First-principles data

r2SCAN gives Y2MgRh2 (Immm) a shear modulus of 31.8 GPa, a Young's modulus of 86.0 GPa, a Poisson ratio of 0.35, a density of 6.51 g/cm³, a hydrostatic bulk modulus of 96.7 GPa and a universal anisotropy index of 0.65.

r2SCAN predicts that HfLu$_4$N$_4$ (I4/m, tetragonal) has a shear modulus of 108 GPa and a Young's modulus of 265 GPa.

r2SCAN+rVV10 predicts that SnGe9 (P21) has a shear modulus of 51 GPa and a Young's modulus of 122 GPa.

r2SCAN predicts that K$_2$PtC$_4$N$_4$Cl$_2$ (P2$_1$/c, monoclinic) has a shear modulus of 7.4 GPa, a Young's modulus of 19.0 GPa, a Poisson ratio of 0.28, a density of 2.84 g/cm³, a hydrostatic bulk modulus of 13.0 GPa and a universal anisotropy index of 1.2.

r2SCAN predicts that Mg$_2$AsN$_3$ (Cmc2$_1$, orthorhombic) has a shear modulus of 77 GPa and a Young's modulus of 196 GPa.

r2SCAN+rVV10 gives Li8Cu3HgGe4 (P-43m) a shear modulus of 43 GPa and a Young's modulus of 105 GPa.

r2SCAN predicts that IrCdSr$_3$O$_6$ (R-3c, rhombohedral) has a shear modulus of 46.7 GPa, a Young's modulus of 124 GPa, a Poisson ratio of 0.32, a density of 7.04 g/cm³, a hydrostatic bulk modulus of 115 GPa and a universal anisotropy index of 0.29.

r2SCAN predicts that GaHf$_4$C$_3$ (P6$_3$/mmc, hexagonal) has a shear modulus of 144 GPa, a Young's modulus of 343 GPa, a Poisson ratio of 0.19, a density of 11.8 g/cm³, a hydrostatic bulk modulus of 183 GPa and a universal anisotropy index of 0.04.

r2SCAN gives Tc$_2$ThO$_6$ (Pnma, orthorhombic) a shear modulus of 79 GPa and a Young's modulus of 210 GPa.

r2SCAN gives Ga$_2$Ni$_3$Sc (P6/mmm, hexagonal) a shear modulus of 87.0 GPa, a Young's modulus of 219 GPa, a Poisson ratio of 0.26, a density of 7.22 g/cm³, a hydrostatic bulk modulus of 149 GPa and a universal anisotropy index of 0.05.

r2SCAN gives AuPd$_2$W (P4/mmm, tetragonal) a shear modulus of 70.5 GPa, a Young's modulus of 190 GPa, a Poisson ratio of 0.34, a density of 15.8 g/cm³, a hydrostatic bulk modulus of 202 GPa and a universal anisotropy index of 0.78.

r2SCAN+U predicts that NiAsO4 (I41md) has a shear modulus of 93.9 GPa, a Young's modulus of 242 GPa, a Poisson ratio of 0.29, a density of 5.85 g/cm³, a hydrostatic bulk modulus of 177 GPa and a universal anisotropy index of 2.4.